Task: estimate the DFT-HSE06 result for Zn2Ni11O13 (Immm).
Answer: unit cell volume 478.4 Å³, number of formula units Z 2 and volume per atom 9.200 Å³

Task: estimate the DFT-PBEsol result for AgCuSe (P63/mmc).
Answer: unit-cell volume 102.3 Å³, number of formula units Z 2 and volume per atom 17.04 Å³